Simulation summary

compound  symmetry  method  result
Cd1 S2 Zn1  P-4m2  r2SCAN meta-GGA  unit cell volume (4 atoms) 88.83 Å³; volume per atom 22.21 Å³
ScRuZn2  I4/mmm  rev-vdW-DF2  unit cell volume 120.4 Å³; number of atoms in the cell 8